Computed values

Mo2 O9 P2 (Pnma, #62), face: (0 0 1) by r2SCAN+U → overpotential for the oxygen evolution reaction (OER) 1.80 V, ΔG_O* − ΔG_OH* 0.32 eV, OH adsorption free energy 0.09 eV